First-principles data

Compound  Symmetry  Method  Result
cubic K3Sb  Fm-3m  GGA-PBEsol  cell volume V (Z = 4) 586.4 Å³
MoWFe8 intermetallic  Cmmm  EAM (force field)  cell volume V 248.7 Å³; number of formula units Z 2
SrRh2Sb2 (strontium rhodium antimonide)  I4/mmm  r2SCAN+rVV10  cell volume V 225.0 Å³; number of atoms in the cell 10
Mg2SSe  I-42d  GGA-PBEsol  cell volume V 388.6 Å³; number of formula units Z 4
β-CdTeO3  Pnma  SCAN  cell volume V (80 atoms) 1197 Å³
φ-AgIn2  I4/mcm  GGA-PBE  cell volume V 280.1 Å³; number of atoms in the cell 12
In3AlGa2N6 (indium aluminum gallium nitride)  P31m  LDA  cell volume V 154.1 Å³; number of formula units Z 1
CaC2N2Se2  C2/c  GGA-PBEsol  cell volume V 509.4 Å³; number of atoms in the cell 28
CS2  R-3c  HSE06+D3(BJ)  cell volume V (hexagonal axes, 72 atoms) 1874 Å³
orthorhombic PbBr2  -  LDA  cell volume V 339.1 Å³; number of formula units Z 4
Ti4Ir2Si3Ge  Amm2  N12  cell volume V 289.4 Å³; number of formula units Z 2
Al3NPAs  P3m1  LDA  cell volume V 103.2 Å³; number of formula units Z 1; volume per atom 17.19 Å³
RhCuAl2 intermetallic  P4/mmm  r²SCAN  cell volume V 52.41 Å³; number of formula units Z 1
KY2NbO6 (potassium yttrium niobium oxide)  C2/m  r2SCAN+rVV10+SOC  cell volume V 551.1 Å³; number of atoms in the cell 40
Pt5NiAu4  P4/mmm  PET-OMat-S (machine-learned potential)  cell volume V 160.2 Å³; number of atoms in the cell 10
zinc-blende SiGe  -  LDA  cell volume V 164.7 Å³; number of atoms in the cell 8
BiCu3S4 (bismuth copper sulfide)  I-42m  r²SCAN  cell volume V (16 atoms) 323.4 Å³
Zr6C4As  Cmcm  r²SCAN  cell volume V 666.2 Å³; number of formula units Z 4
Ba2AlGa3Te8 (barium aluminum gallium telluride)  P-42m  HISS  cell volume V 494.8 Å³; number of formula units Z 1
Mg3TeSe2  Immm  r²SCAN  cell volume V (Z = 2) 268.4 Å³; volume per atom 22.37 Å³
IrIn2 intermetallic  I4/mcm  r2SCAN+rVV10  cell volume V (Z = 4) 237.2 Å³; volume per atom 19.76 Å³
NaWO3  Pm-3m  r²SCAN  cell volume V (Z = 1) 58.25 Å³
Mn2Pt2Ni7  C2/m  MACE-MPA-0 (machine-learned potential)  cell volume V 269.4 Å³; number of atoms in the cell 22
Mg4TeSeCl4  C2/m  MACE-MPA-0+D3(BJ) (machine-learned potential)  cell volume V (Z = 2) 451.6 Å³